Computed values

Formula; Symmetry; System; Functional; Remark; Calculated bandgap [eV]; experiment
monoclinic Mn2CuO5; Cc, monoclinic; -; hybrid DFT (HSE06); -; 1.47; -
rhombohedral cadmium cyanamide (CdCN2); R-3m, rhombohedral; (0001) biaxial strain, ε = +1%; hybrid DFT (HSE06); -; 3.60; -
triclinic C14H15N3O3; P-1, triclinic; -; hybrid DFT (HSE06); -; 3.12; -
AuNpN; P4/nmm; -; hybrid DFT (HSE06); -; 0.00; -
orthorhombic In4LaCa; Imm2, orthorhombic; -; hybrid DFT (HSE06); -; 0.00; -
cubic Mg6GeO8; Fm-3m, cubic; at 3 GPa; hybrid DFT (HSE06); -; 6.35; -
SrRh2Si2; Fddd; -; hybrid DFT (HSE06); -; 0.00; -
tetragonal Pu2Na2CsBr7; I4/mmm, tetragonal; -; hybrid DFT (HSE06); -; 1.01; -
Mg4Te3S; Pmn21; -; hybrid DFT (HSE06); -; 3.34; -
In2AlAsSb2; F222; +1% uniaxial strain along [001]; DFT (r2SCAN); -; 0.00; -
rhombohedral PdCa4O6; R-3c, rhombohedral; -; G0W0 with spin-orbit coupling; -; 3.97; -
orthorhombic SnTi3O8; Immm, orthorhombic; -; hybrid DFT (HSE06); -; 3.38; -
lithium tungstate-I; -; -; hybrid DFT (HSE06); -; 6.89; optical gap = 3.5 eV (indirect allowed Tauc fit, UV-Vis Kubelka-Munk Tauc plot)
TiW2AgAl5; Fmm2; -; SG4; -; 0.00; -
epsilon-iron; -; -; GW (G0W0@PBEsol); -; 0.00; Fe (Im-3m): band gap = 0 eV (a metal, no gap)
tetragonal MnCa2SeO6; I4/m, tetragonal; -; hybrid DFT (HSE06); "not the ground state; doubtful: the gap is so narrow that the bands may be crossed or inverted"; 0.02; -
rhombohedral PtNiO2; R-3m, rhombohedral; -; hybrid DFT (HSE06); -; 0.00; -
orthorhombic Fe14WGe; Cmmm, orthorhombic; -; DFT (r2SCAN); -; 0.00; -
defect chalcopyrite ZnGa2Se4; I-4; on the r2SCAN structure; evGW0; -; 3.04; band gap = 2.2 eV (defect chalcopyrite, 298 K, approximate)
Sm3Ga5O12; Ia-3d; -; hybrid DFT (HSE06); 4f levels left out; 5.11; -
monoclinic Sn2PdRhLa; P2_1/m, monoclinic; -; hybrid DFT (HSE06); -; 0.00; -
rhombohedral HfAl2BaO6; R-3, rhombohedral; -; hybrid DFT (HSE06); -; 5.62; -
tetragonal Al2Cu2PtIrHf2; P-4m2, tetragonal; -; hybrid DFT (HSE06); -; 0.00; -
orthorhombic Sc3AsSe2; Immm, orthorhombic; -; r2SCAN+rVV10; -; 0.00; -
triclinic Sn7TiMg8N16; P1, triclinic; -; hybrid DFT (HSE06); -; 2.38; -
tetragonal GdTlSe4; P4/nbm, tetragonal; -; hybrid DFT (HSE06); -; 1.13; -
(NO2)Zr2(PO4)F6; I41md; -; HSEsol; -; 4.38; -
orthorhombic Au2GeTe3; Imm2, orthorhombic; -; hybrid DFT (HSE06); -; 0.00; -
L10 CoPt; P4/mmm; +2% uniaxial strain along [001], other dimensions held; optB88-vdW; -; 0.00; unstrained CoPt (phase not stated): band gap = 0 eV (metallic, no gap)
monoclinic Ra2AlCmO5; P2_1/m, monoclinic; -; hybrid DFT (HSE06); -; 3.85; -
Si5C3; R3m; -; hybrid DFT (HSE06); -; 0.00; -
tetragonal Sr4PBiS; I4mm, tetragonal; at 3 GPa; hybrid DFT (HSE06); -; 1.25; -